First-principles data

With r2SCANh, we obtain for Ba3Nb6Si4O26 (space group P31m) a ΔEf of -3.13 eV atom⁻¹. With optB86b-vdW, we obtain for Y3O4Br (space group P4/mmm, No. 123) a ΔEf of -3.48 eV atom⁻¹. With r²SCAN, we obtain for La4Y26HgN30 (space group Pmmm, No. 47) a ΔEf of -1.84 eV atom⁻¹. Calculations on EuGeF6 (space group Fm-3m, No. 225) with r²SCAN yield a ΔEf of -3.23 eV atom⁻¹.